Simulation summary

We ran DFT-PBE on AsSi2TaO8 (space group I-4m2) and found that its unit-cell volume (Z = 2) is 259.9 Å³.

When cubic perovskite lead titanate is calculated with DFT-PBEsol, the unit cell volume (Z = 1) is 60.39 Å³.